Crystal, Symmetry, System, Method, Result, experiment
CuCdCr4O8, I-4m2, -, r2SCAN+U, E above hull 16 meV per atom; mass per unit volume 5.61 g/cc, -
Rb2Cs2HgP2, R-3m, -, PET-MAD-S 1.6+D3(BJ) (machine-learned potential), "softest optical mode frequency at q = 0 (negative if unstable) 39.67 cm-1; directionally averaged lattice thermal conductivity κL at room temperature 0.687 W m-1 K-1; phonon thermal conductivity κph in the plane normal to c at room temperature 0.717 W m-1 K-1; c-axis component of the lattice thermal conductivity tensor at room temperature 0.626 W m-1 K-1; isotopically pure lattice thermal conductivity κ_pure at room temperature, averaged over x, y and z 0.688 W m-1 K-1", -
Be2Zn2TeSe3, Pm, +1% biaxial strain in the (100) plane, DFT (PBEsol), volume 21.1 Å3/atom, -
CuAu-I ordered InGaAs2, P-4m2, -, HSEsol, "computed smallest direct band-gap energy Eg,dir 0.70 eV; computed fundamental gap including spin–orbit effects 0.58 eV; mass per unit volume 5.58 g/cc; E_compound − E_competing phases 22 meV per atom", "Ga0.5In0.5As (alloy): band gap = 0.8 eV (polycrystal, 100 K, direct, n = 5e16 to 2.5e18 cm-3, photoconductivity); Ga0.5In0.5As (alloy, F-43m): band gap = 0.72 eV (polycrystal, 300 K, direct, n = 5e16 to 2.5e18 cm-3, photoconductivity)"
ScHfCu2Sn2, P3m1, -, DFT (r2SCAN), elastic tensor component C11 202 GPa; elastic tensor component C12 79.3 GPa; elastic tensor component C13 59.5 GPa; elastic tensor component C33 143 GPa; elastic tensor component C44 74.3 GPa; elastic tensor component C14 -0.3 GPa, -
Cd2OSe, I-42d, -, QSGW, computed VBM–CBM gap 1.59 eV, -
TiWIrAl3, Amm2, -, SevenNet-0 (machine-learned potential), G_VRH 26.77 GPa; Young's modulus (Voigt–Reuss–Hill average) 75.68 GPa; Poisson's ratio (Voigt–Reuss–Hill average) 0.414; longitudinal acoustic velocity (polycrystalline average) 4.460 km/s; polycrystalline transverse sound velocity 1.710 km/s; θD from elastic constants 232.8 K, -
α-ScO(OH), Pnma, -, DFT (r2SCAN), formation enthalpy -2.82 eV atom⁻¹, ScO(OH) (orthorhombic): formation enthalpy = -1093.3 kJ/mol (298 K)
SrGa2Te4, I422, electron carriers, HSE06 + SOC, Seebeck coefficient at room temperature and a carrier concentration of 1e+18 cm⁻³ -300 uV/K; Seebeck coefficient at room temperature and a carrier concentration of 1e+19 cm⁻³ -125 uV/K; Seebeck coefficient at room temperature and a carrier concentration of 1e+20 cm⁻³ -33 uV/K, -
CaAg4Ge2, Cmmm, -, DFT (r2SCAN), bulk modulus B 78 GPa, -
CaMo2O7, P21, -, hybrid DFT (HSE06), computed VBM–CBM gap 5.10 eV, -
SnS2, P63/mmc, -, r2SCAN+rVV10, inverse volume compressibility 18.4 GPa, "SnS2 (berndtite, P-3m1): bulk modulus = 29 GPa (single crystal, linear P-V fit to 5 GPa, static compression)"
zinc-blende BeSe, F-43m, electron carriers, PBEsol on HSE06 bands, drift mobility μd at room temperature 550 cm² V⁻¹ s⁻¹; weighted mobility μw at room temperature 390 cm² V⁻¹ s⁻¹; diffusivity D (T = 300 K) 14 cm²/s; momentum scattering time (300 K) 110 fs; acoustic-mode share of the electrical resistance to the nearest 5 per cent 20; conductivity mass (300 K) 0.35 m0, -
NiPdSi2, Pmc21, -, DFT (r2SCAN), optical reflectivity R at 450 nm 49 %; optical reflectivity R at 550 nm 49 %; optical reflectivity R at 633 nm 48 %; optical reflectivity R at 650 nm 47 %, -
NaBa3NbO6, R-3c, -, DFT (r2SCAN), magnitude of e²qQ/h at the Ba site 70.8 MHz; frequency of the uppermost Ba NQR line 37.4 MHz; niobium electric field gradient (Vzz) -0.171 ×10²¹ V/m²; niobium electric field gradient (EFG) asymmetry parameter 0.00; magnitude of e²qQ/h at the Nb site 1.33 MHz; frequency of the uppermost Nb NQR line 0.221 MHz, -
Sr2MnTeO6, I4/m, -, r2SCAN + SOC, magnetocrystalline anisotropy K -0.14 MJ/m³; magnetic anisotropy energy (MAE) -0.11 meV per magnetic atom, -